Simulation summary

Formula & Space group & Method & Result \\
\hline
bismuth monoiodide & P63/mmc & r2SCAN+D3(BJ) & cell volume (Z = 2) 185.4 Å³ \\
Lu2PbF2 & R-3m & r2SCAN+D3(BJ) & cell volume (hexagonal axes) 292.7 Å³; number of formula units Z 3 \\